At the r²SCAN level, KIr2B2H (P4/mmm) shows a cell volume V of 183.7 Å³ and a number of formula units Z of 2.

At the HSEsol level, Pd3Cs2Se5 (R-3m, #166) shows a cell volume (hexagonal axes, Z = 3) of 879.3 Å³.

At the r²SCAN level, cesium metaborate (I4/mcm, #140) shows a unit-cell volume of 332.5 Å³, a number of formula units Z of 4 and a volume per atom of 20.78 Å³.

At the GGA-PBE level, Li6CTe (P-6m2) shows a unit cell volume (Z = 1) of 125.2 Å³.

At the PET-MAD-S 1.6 (machine-learned potential) level, AlTa (Cmcm, #63) shows a cell volume V of 131.3 Å³ and a number of formula units Z of 4.

At the GGA-PBEsol level, CaIn (I4/mmm) shows a volume of the conventional unit cell (Z = 8) of 436.9 Å³.

At the GGA-PBEsol level, rosiaite-type strontium metaantimonate shows a volume of the unit cell of 130.1 Å³ and a number of formula units Z of 1.

At the GGA-PBEsol level, SrAl2TiO6 (P4/mmm) shows a unit cell volume of 98.10 Å³ and a number of atoms in the cell of 10.